First-principles data

At the mBEEF level, In$_{6}$P$_{4}$AsSb (P3m1) shows a unit cell volume of 331.8 Å³ and a number of formula units Z of 1.

According to rigid-ion Morse (force field), GeSnO$_{4}$ (P-42$_{1}$m) has a unit cell volume (12 atoms) of 127.6 Å³.

At the GFN1-xTB (tight binding) level, HfTi$_{3}$Se$_{8}$ (C2/m) (remark: doubtful: it relaxed to a cell whose proportions differ from the given one's by over 8%) shows a conventional cell volume (24 atoms) of 490.2 Å³ and a volume per atom of 20.43 Å³.

According to revPBE, Mg$_{2}$PbSi (P6$_{3}$/mmc) has a conventional cell volume (Z = 2) of 209.7 Å³.